Calculations on cubic Ca4Ru6O19 (I23) with r2SCAN yield a unit-cell volume (58 atoms) of 746.5 Å³.
With PBEsol, we obtain for tetragonal TaIrCo2 (P4/mmm) a volume of the unit cell (Z = 1) of 50.75 Å³ and a volume per atom of 12.69 Å³.
Calculations on hexagonal CoMoAs2 (P63/mmc) with r2SCAN yield a cell volume V of 118.5 Å³ and a number of formula units Z of 2.
With PBEsol, we obtain for orthorhombic Ho2Pt (Pnma) a unit cell volume of 282.5 Å³ and a number of atoms in the cell of 12.
Calculations on SrAg2Te2 (Fmmm) with HSE06 yield a unit cell volume (20 atoms) of 559.3 Å³ and a volume per atom of 27.96 Å³.
With LDA, we obtain for tetragonal LaTeF (P4/nmm) a volume of the conventional unit cell of 132.5 Å³ and a number of formula units Z of 2.
With AM05, we obtain for hexagonal Ag3Cu3Sn2 (P-6m2) a unit-cell volume of 128.9 Å³, a number of atoms in the cell of 8 and a volume per atom of 16.12 Å³.
With PBEsol, we obtain for tetragonal HfTiNbCu (P4mm) a unit cell volume of 66.41 Å³ and a number of formula units Z of 1.